Simulation summary

r2SCAN gives orthorhombic NbNi<sub>5</sub> (space group Cmmm) a softest optical mode frequency at q = 0 (negative if unstable) of 160.9 cm⁻¹.
r2SCAN predicts that tetragonal Ti<sub>4</sub>RuPd (space group P4/mmm) (biaxially strained by -3% in the (001) plane, cell otherwise fixed) has a softest optical mode frequency at q = 0 (negative if unstable) of 113.4 cm⁻¹.
r²SCAN+D3(BJ)-ATM predicts that Br4K2NaRb (space group No. 10) (under biaxial strain of +3% in the (001) plane) has a softest optical mode frequency at q = 0 (negative if unstable) of 36.86 cm⁻¹, a one-third of the trace of the high-frequency dielectric tensor of 2.494 and a directionally averaged long-wavelength refractive index of 1.579.
rev-vdW-DF2 gives monoclinic GeCl<sub>4</sub> (germanium tetrachloride) (space group C2/c) (pressure: 3 GPa) a softest optical mode frequency at q = 0 (negative if unstable) of 60.44 cm⁻¹.
r²SCAN+D3(BJ) predicts that orthorhombic CuC<sub>4</sub>N<sub>3</sub> (space group Ima2) (same cell size and shape as AgC<sub>4</sub>N<sub>3</sub>) has a softest optical mode frequency at q = 0 (negative if unstable) of 59.43 cm⁻¹.
optPBE-vdW gives orthorhombic Pb<sub>3</sub>SnS<sub>2</sub>Se<sub>2</sub> (space group Cmmm) (pressure: 6 GPa) a softest optical mode frequency at q = 0 (negative if unstable) of 29.63 cm⁻¹.
PBEsol gives cubic Ti<sub>6</sub>RhNi (space group Pm-3) a softest optical mode frequency at q = 0 (negative if unstable) of 136.8 cm⁻¹.
PBEsol gives rhombohedral CaGeIn<sub>4</sub>Se<sub>8</sub> (space group R3m) a softest optical mode frequency at q = 0 (negative if unstable) of 32.23 cm⁻¹.
rVV10 predicts that Lu2PbI2 (space group R-3m) (-0.75% biaxial strain in the (0001) plane) has a softest optical mode frequency at q = 0 (negative if unstable) of 54.01 cm⁻¹.
PBEsol gives cubic antiperovskite Mg<sub>3</sub>NSb a softest optical mode frequency at q = 0 (negative if unstable) of 151.7 cm⁻¹ and a signed birefringence (n<sub>ε</sub> − n<sub>ω</sub>) of 0.000.
PBEsol gives hexagonal close-packed nickel (under +1.5% shear between [1-100] and [11-20]) a softest optical mode frequency at q = 0 (negative if unstable) of 141.0 cm⁻¹.
PET-OMAD-S (machine-learned potential) gives BaPtInSn2 (space group Imm2) (-0.8% biaxial strain in the (001) plane) a softest optical mode frequency at q = 0 (negative if unstable) of 48.70 cm⁻¹.